Simulation summary

- SnAg2TeS2 (Imm2): r2SCAN + spin-orbit coupling (remark: The undoped crystal's own electrons and holes change the coefficient by 10 μV/K or more up to 10¹⁹ per cm³ at 600 K and up to 10¹⁹ at 900 K, and the second set's often at heavier doping and lower temperature too. Those values, of which some even have their sign reversed, hang on the gap, and on giving electrons and holes the same relaxation time. r2SCAN usually makes a gap too narrow. HSE06 gives these bands a gap of 0.94 eV) undoped conductivity over relaxation time (300 K) 0.0011 ×10¹⁸ per Ω m s, undoped conductivity over relaxation time (600 K) 0.11 ×10¹⁸ per Ω m s, undoped conductivity over relaxation time (900 K) 0.60 ×10¹⁸ per Ω m s
- VFeSb2O8F2 (P-1), on the lattice of FeVP2O8F2: r2SCAN net moment 0.29 μB per atom
- V2Rh3O10 (P-42_1m), double counting: following, bands: pbesol, kelvin: 600: PBEsol+DMFT at 600 K, paramagnetic paramagnet's gap by DMFT 0.0 eV, paramagnet's largest lasting local moment along one axis by DMFT 0.33 μB, largest instantaneous local moment along one axis by DMFT 1.38 μB
- Al5Fe6Mn (Cmmm): r2SCAN (remark: metallic, and in good metals electrons carry most of the heat) bulk over shear modulus 1.70, longitudinal sound speed 5.54 km/s, transverse sound speed 3.18 km/s, mean sound speed 3.54 km/s, Debye temperature 453 K, minimum lattice thermal conductivity 1.2 W/(m K)
- ScLuGe2O7 (C2), on the lattice of LaScGe2O7: PBEsol (remark: without LO-TO splitting) top optical phonon 850 cm⁻¹
- LaCeOs2P2O2 (P4mm): r2SCAN nearest neighbours (Ce–O) 2.33 Å, nearest neighbours (Os–P) 2.33 Å, nearest neighbours (La–O) 2.39 Å
- RhAsS (Pca2_1): HSE06 calculated band gap 1.86 eV [lab value: RhAsS (phase not stated): band gap = 1.2 eV]
- TiV2WN4 (P3m1): r2SCAN density of states within about 0.2 eV of the Fermi level 0.291 states/eV per atom